We ran r²SCAN+rVV10 on C8H12ClN3O3S in P21 and found that its magnitude of the Cl quadrupole coupling constant is 3.59 MHz and its highest Cl NQR frequency is 1.99 MHz.
We ran DFT (r2SCAN) on Nd3NiAlS7 in P63 and found that its magnitude of the Al quadrupole coupling constant is 0.650 MHz and its highest Al NQR frequency is 0.195 MHz.
When Hf2Pt4Sb4Zr in I-42m is calculated with DFT (r2SCAN), the magnitude of the Zr quadrupole coupling constant is 10.7 MHz and the highest Zr NQR frequency is 3.21 MHz.
When ordered Cs0.5Na0.5ReO4 in P-3m1 is calculated with DFT (r2SCAN), the magnitude of the Na quadrupole coupling constant is 0.487 MHz, the highest Na NQR frequency is 0.243 MHz, the main component V_zz of the EFG tensor at Re is 5.79 ×10²¹ V/m², the EFG asymmetry parameter η at the Re site is 0.00, the magnitude of the Re quadrupole coupling constant is 272 MHz and the highest Re NQR frequency is 81.5 MHz.
We ran r²SCAN+rVV10 on AsI6Li2Rb in R-3 and found that its magnitude of the Li quadrupole coupling constant is 0.0065 MHz, its highest Li NQR frequency is 0.0033 MHz, its main component V_zz of the EFG tensor at As is 0.077 ×10²¹ V/m², its EFG asymmetry parameter η at the As site is 0.00, its magnitude of the As quadrupole coupling constant is 0.576 MHz and its highest As NQR frequency is 0.288 MHz.
We ran r²SCAN+rVV10 on Sr2Sb2Te in I4/mmm and found that its magnitude of the Sb quadrupole coupling constant is 623 MHz, its highest Sb NQR frequency is 187 MHz, its main component V_zz of the EFG tensor at Te is 0.19 ×10²¹ V/m² and its EFG asymmetry parameter η at the Te site is 0.00.
When C3Mo2V2 in C2/m is calculated with DFT (r2SCAN), the magnitude of the Mo quadrupole coupling constant is 2.05 MHz and the highest Mo NQR frequency is 0.606 MHz.
When ILiO6Sr2 in C2/m is calculated with DFT (r2SCAN), the magnitude of the Sr quadrupole coupling constant is 12.1 MHz, the highest Sr NQR frequency is 1.96 MHz, the main component V_zz of the EFG tensor at I is 0.21 ×10²¹ V/m², the EFG asymmetry parameter η at the I site is 0.36, the magnitude of the I quadrupole coupling constant is 3.45 MHz and the highest I NQR frequency is 1.01 MHz.